compound	symmetry	system	theory	result
ZnRhCo2C	No. 123	-	SevenNet-0 (machine-learned potential)	volume 11 Å³ per atom
Ti2Pd2GaSb	No. 122	-	r2SCAN meta-GGA	distance to the next valence band 0.00 eV
Zn5Te4Se	P3m1	at 300 K	r²SCAN+rVV10	lattice thermal conductivity (a) 11 W/(m K); lattice thermal conductivity (b) 11 W/(m K); lattice thermal conductivity (c) 7.8 W/(m K)
Cs2Cu2ThTe4	C2/m	-	r²SCAN+rVV10	energy above hull 0.0 meV/atom; cohesive energy 3.95 eV/atom; density 6.22 g/cm³; formation energy with spin-orbit coupling -1.030 eV/atom
ordered Cd0.4Zn0.6S0.2Te0.8	No. 160	-	PET-OMAD-S (machine-learned potential)	bulk modulus 46 GPa
LuCu2O4	No. 88	-	r2SCAN meta-GGA	bulk modulus 183 GPa
RbTl3Cr2V2Cl10F2	No. 1	(110) facet	r2SCAN meta-GGA	surface energy 0.1 J/m²
BaAl4Te7	No. 7	-	r²SCAN+rVV10	field gradient Vzz (Ba) -4.31 ×10²¹ V/m²; field gradient's asymmetry (Ba) 0.68; quadrupole coupling size (Ba) 24.6 MHz; highest NQR line (Ba) 13.2 MHz
FeOCl (iron oxychloride)	No. 59	at T = 600 K	r²SCAN+U+rVV10	median speed (heat carriers along the best direction) 3.0 km/s; median lifetime (heat carriers along the best direction) 6.0 ps
zeta-Ti4N3	-	-	r2SCAN meta-GGA	percent change of axes for 1 percent of volume (a) 0.33; percent change of axes for 1 percent of volume (c) 0.34
δ-NbNi3	-	-	r2SCAN meta-GGA	cohesive energy 5.38 eV per atom
Cu2CdSnS4 (copper cadmium tin sulfide)	No. 31	-	r2SCAN meta-GGA	rms displacement along one axis at 0 K (Cu) 0.055 Å; rms displacement along one axis at 0 K (Cd) 0.046 Å; rms displacement along one axis at 0 K (Sn) 0.039 Å; rms displacement along one axis at 0 K (S) 0.052 Å